Calculated properties

Compound	Space group	Method	Energy above hull [meV/atom]	Cohesive energy [eV/atom]	States at Fermi level [per eV per atom]	Unenhanced Sommerfeld coefficient [mJ/(mol K²)]	Density [g/cm³]
CrNi5Al6	Cmmm	r²SCAN	56	4.58	0.36	10.2	5.75
rhombohedral Ba1 Ni2 Rh1	R3m	r²SCAN	58	4.25	0.88	8.24	7.08